DFT results

tetragonal TiSn4Ge3O12 [I-42d] was studied in r2SCAN, where its electronic permittivity by r2SCAN equals 4.15.

Within r2SCAN, monoclinic Cd(C5H3O2N2)(N3) [P2_1/c] is found to have an electronic permittivity by r2SCAN of 2.91.

orthorhombic Ga4SnO7 [Pmn2_1] was studied in r2SCAN, where its electronic permittivity by r2SCAN equals 3.54.

monoclinic La2TaVO8 [Cm] was studied in r2SCAN, where its electronic permittivity by r2SCAN equals 5.42.